Computed values

Within r²SCAN+rVV10, melt-quenched amorphous silicon-carbon-nitrogen-hydrogen (64 at.% Si, 20 at.% C, 8 at.% N and 8 at.% H, density 2.433 g/cm³) (remark: a learned potential made the glass) is found to have an electronic dielectric constant of 12.4 and a static dielectric constant of 15.9.
Within r²SCAN+rVV10, amorphous Nb62La38 oxide (remark: a learned potential made the glass) is found to have an electronic dielectric constant of 4.42 and a static dielectric constant of 23.0.